DFT results

Calculations on LiSrBO₃ in P2₁/c with DFT-PBEsol yield a unit cell volume of 278.9 Å³ and a number of formula units Z of 4. With DFT-r2SCAN, we obtain for VMoIr6 in Fm-3m a unit cell volume of 454.7 Å³ and a number of atoms in the cell of 32. With DFT-r2SCAN, we obtain for sulvanite Cu3NbS4 in P-43m a unit cell volume of 165.1 Å³, a number of formula units Z of 1 and a volume per atom of 20.64 Å³. Calculations on fcc Ba with DFT-PBEsol yield a unit cell volume (4 atoms) of 235.5 Å³ and a volume per atom of 58.88 Å³. Calculations on CaHg2Te3 in Cc with r2SCAN+rVV10 yield a unit cell volume of 903.8 Å³ and a number of formula units Z of 4. Calculations on Mo2Sb3P2 in Amm2 with r2SCAN+rVV10 yield a unit cell volume of 593.3 Å³, a number of formula units Z of 4 and a volume per atom of 21.19 Å³. With r2SCAN+D3(BJ)-ATM, we obtain for InGa₂AlAs₄ in Amm2 a unit cell volume of 382.3 Å³ and a number of formula units Z of 2. With DFT-r2SCAN, we obtain for UO₂(IO₃)₂ in P2₁/c a unit cell volume of 357.7 Å³ and a number of atoms in the cell of 22. Calculations on Ba₂OI₂ in Cmmm with PET-MAD-S 1.6 (machine-learned potential) yield a unit cell volume (Z = 2) of 347.9 Å³ and a volume per atom of 34.79 Å³. With DFT-r2SCAN, we obtain for EuZnPH in P6₃mc a unit cell volume (Z = 2) of 139.7 Å³ and a volume per atom of 17.46 Å³. With r2SCAN+rVV10, we obtain for CH₆N₂OS in P2₁/c a unit cell volume (Z = 4) of 408.3 Å³. Calculations on SrCo2Ga3 in P6/mmm with DFT-r2SCAN yield a unit cell volume (6 atoms) of 101.6 Å³. Calculations on LaFeZn2 in P4/mmm with PET-OMat-S (machine-learned potential) (remark: not the ground state) yield a unit cell volume (Z = 1) of 75.46 Å³. With PET-MAD-S 1.6+D3(BJ) (machine-learned potential), we obtain for Sn₂GeSi in R3m a unit cell volume (hexagonal axes) of 332.2 Å³ and a number of formula units Z of 3. With PET-MAD-S 1.6 (machine-learned potential), we obtain for MgBe₂N₂ in P-3m1 a unit cell volume of 37.82 Å³, a number of formula units Z of 1 and a volume per atom of 7.564 Å³. Calculations on Sr₈Cu₄Mn₃O₂₀ in P4/mmm with r2SCAN+rVV10 yield a unit cell volume (Z = 1) of 437.8 Å³. Calculations on Mn₃Ge in P6₃/mmc with PET-OMat-S (machine-learned potential) yield a unit cell volume of 92.66 Å³ and a number of formula units Z of 2. Calculations on Ag2HgGeTeSe3 in Cm with DFT-r2SCAN yield a unit cell volume of 445.3 Å³, a number of formula units Z of 2 and a volume per atom of 27.83 Å³. Calculations on Ti₆NiS₂ in P-62m with DFT-r2SCAN yield a unit cell volume of 130.4 Å³, a number of atoms in the cell of 9 and a volume per atom of 14.49 Å³. With DFT-PBE, we obtain for SnTeO₄ in Cmmm a unit cell volume (12 atoms) of 163.4 Å³ and a volume per atom of 13.62 Å³. With DFT (LDA), we obtain for 10H-ZnS in P63mc a unit cell volume (Z = 10) of 380.7 Å³. With DFT-HSE06, we obtain for HgZn₃SeTe₃ in Pmm2 a unit cell volume of 231.0 Å³ and a number of atoms in the cell of 8. With rev-vdW-DF2, we obtain for orthorhombic GeTe a unit cell volume of 216.6 Å³ and a number of atoms in the cell of 8. Calculations on Y₄C₇ in P2₁/c with DFT-r2SCAN yield a unit cell volume of 636.7 Å³ and a number of formula units Z of 4.